Crystal	Space group	Theory	Formation energy per atom [eV atom⁻¹]
Ni5Pd4Cu2	P-1	r2SCAN	0.03